DFT results

[r²SCAN] CeLuO3 (space group Pnma): formation energy from the elements = -3.74 eV atom⁻¹